Computed values

r2SCAN gives Nb6Mo5Co [Immm] a density of states within about 0.4 eV of the Fermi level of 0.638 states/eV per atom. r2SCAN+SOC gives positive charge carriers (holes) in alpha-BaAl2Ge2 (remark: The undoped crystal's own electrons and holes change the coefficient by 10 μV/K or more up to 10²⁰ per cm³ at 300 K, up to 10²⁰ at 600 K and up to 10²⁰ at 900 K, and the second set's often at heavier doping and lower temperature too. Those values, of which some even have their sign reversed, hang on the overlap, and on giving electrons and holes the same relaxation time. r2SCAN can close a real gap. HSE06 gives these bands no gap) a Seebeck coefficient at 300 K (doping 1e+18 per cm³) of -7 μV/K, a Seebeck coefficient at 300 K (doping 1e+19 per cm³) of -5 μV/K, a Seebeck coefficient at 300 K (doping 1e+20 per cm³) of 12 μV/K and a Seebeck coefficient at 300 K (doping 1e+21 per cm³) of 27 μV/K. r2SCAN gives Rh2AgB [P-3m1] a states at the Fermi level per eV per atom of its element (Rh 4d) of 0.71, a states at the Fermi level per eV per atom of its element (Ag 4d) of 0.071 and a states at the Fermi level per eV per atom of its element (B 2p) of 0.077. r2SCAN+rVV10 gives a-(HfO2)0.947(Y2O3)0.053 (remark: a learned potential made the glass; this method failed its lab check; its conductivities tend to be low) a Allen-Feldman thermal conductivity (600 K) of 1.04 W/(m K). r2SCAN gives monoclinic PdZn [C2/m] an interband ε2 (0.5 eV) of 27, an interband ε2 (0.75 eV) of 20, an interband ε2 (1 eV) of 20, an interband ε2 (1.25 eV) of 21, an interband ε2 (1.5 eV) of 15 and an interband ε2 (2 eV) of 12. r2SCAN predicts that cubic MgTiPd2 [Fm-3m] has a volume of 16 Å³ per atom. r2SCAN gives Ca3Ga2N4 [C2/c] a vibrational free energy (50 K) of 60 meV/atom, a vibrational free energy (100 K) of 59 meV/atom, a vibrational free energy (200 K) of 49 meV/atom, a vibrational free energy (298 K) of 32 meV/atom, a vibrational free energy (600 K) of -57 meV/atom and a vibrational free energy (1000 K) of -233 meV/atom. HSE06+D3 gives K2HgSnSe4 [I-42m] a theoretical least direct gap of 2.58 eV, a theoretical band gap with spin-orbit coupling of 2.41 eV, a density of 5.54 g/cm³ and an energy above competing phases of -31 meV/atom. Measurements on K2HgSnSe4 (tetragonal) find a band gap of 2.01 eV and a density of 5.256 g/cm³ (calculated from X-ray cell).